Simulation summary

Q: What does r²SCAN give for Sr2Y2Al3TaO12 [P1, #1]?
A: The conventional cell volume is 219.4 Å³ and the number of atoms in the cell is 20.

Q: What does r²SCAN give for Rh2SiAs [Pmc21]?
A: The conventional cell volume is 117.7 Å³ and the number of atoms in the cell is 8.

Q: What does GGA-PBE give for SnCdZn2O4 [Pm, #6]?
A: The conventional cell volume (Z = 1) is 116.5 Å³ and the volume per atom is 14.56 Å³.

Q: What does GGA-PBEsol give for Ca3NAs [Pnma, #62]?
A: The conventional cell volume is 419.5 Å³ and the number of formula units Z is 4.

Task: estimate the rVV10 result for Ge20H46N2O2Zn2 [P-1, #2].
Answer: conventional cell volume (Z = 1) 1008 Å³

Task: estimate the r²SCAN result for Zr2Co2Zn [P4/mbm, #127].
Answer: conventional cell volume 161.8 Å³ and number of formula units Z 2

Q: What does GGA-PBE give for EuBrCl [Pnma, #62]?
A: The conventional cell volume is 329.4 Å³ and the number of formula units Z is 4.

Q: What does r²SCAN give for RbNpVO6 [C2, #5]?
A: The conventional cell volume (Z = 2) is 337.7 Å³.

Q: What does r²SCAN give for Ba3Al(BO3)3 [R-3, #148]?
A: The conventional cell volume (hexagonal axes, Z = 6) is 1236 Å³ and the volume per atom is 12.88 Å³.

Q: What does r²SCAN give for CaGa2WTe6 [P1]?
A: The conventional cell volume (Z = 8) is 2569 Å³.

Task: estimate the rigid-ion Morse (force field) result for ordered Ge0.5Si0.5O2 [Pmmm, #47].
Answer: conventional cell volume 106.6 Å³ and number of atoms in the cell 12

Q: What does GGA-PBEsol give for In3CdBi [P21/m]?
A: The conventional cell volume (Z = 2) is 260.3 Å³.

Q: What does r²SCAN give for LaF [I4/mmm, #139]?
A: The conventional cell volume (16 atoms) is 336.6 Å³.

Q: What does r²SCAN give for TiVSiC [P-3m1, #164]?
A: The conventional cell volume is 96.08 Å³ and the number of atoms in the cell is 8.

Q: What does r²SCAN give for Sc3Rh2In3 [P-62m]?
A: The conventional cell volume (Z = 1) is 157.6 Å³.

Q: What does r²SCAN give for 4H-SiC?
A: The conventional cell volume (Z = 4) is 82.65 Å³.